Simulation summary

At the r2SCAN+U level, Cu3Ta7O19 (P63/m) shows a total spin moment per formula unit of 0.00 μB. At the r2SCAN+rVV10 level, CaCdZn2Te4 (I-42m) shows a total spin moment per formula unit of 0.00 μB. According to r²SCAN, SnNbHf (I4/mmm) has a total spin moment per formula unit of 0.00 μB. At the HSEsol level, tetragonal TiSrO3 (I4/mcm) shows a total spin moment per formula unit of 0.00 μB.